We ran DFT (r2SCAN) on Ba3Mg3Ag2 in Pnma and found that its saturation magnetization is 0.035 T and its spin polarization at the Fermi level is 8 %. We ran DFT (r2SCAN) on orthorhombic V₃Ir₂Pt₃ in #71 and found that its saturation magnetization is 0.064 T and its spin polarization at the Fermi level is 19 %. When Ba2AcNpN4 in P2/m is calculated with DFT (r2SCAN), the saturation magnetization is 0.13 T and the spin polarization at the Fermi level is 49 %. We ran DFT (r2SCAN) on FeCo3Ga4 in P4/mmm and found that its saturation magnetization is 0.006 T and its spin polarization at the Fermi level is -4 %. When tetragonal La₄MgAg in #123 is calculated with DFT (r2SCAN), the saturation magnetization is 0.11 T and the spin polarization at the Fermi level is 1 %. When NiPtCrO6 in P-31c is calculated with r²SCAN+U, the saturation magnetization is 0.26 T and the spin polarization at the Fermi level is -100 %. When LiCa2IrO6 in P21/c is calculated with DFT (r2SCAN), the saturation magnetization is 0.20 T and the spin polarization at the Fermi level is 100 %. When Rb3Y3NpO8 in R-3m is calculated with DFT (r2SCAN), the saturation magnetization is 0.13 T. When tetragonal GdFe₄Al₈ in #139 is calculated with DFT (r2SCAN), the saturation magnetization is 0.001 T and the spin polarization at the Fermi level is 43 %. We ran r²SCAN+rVV10 on monoclinic La₆As₅ in #12 and found that its saturation magnetization is 0.035 T and its spin polarization at the Fermi level is -15 %. We ran r²SCAN+U on cubic SrCrAmNbO₆ in #216 and found that its saturation magnetization is 0.38 T and its spin polarization at the Fermi level is 100 %. We ran DFT (r2SCAN) on monoclinic Eu₂Nb₂O₇ in #12 and found that its saturation magnetization is 0.86 T.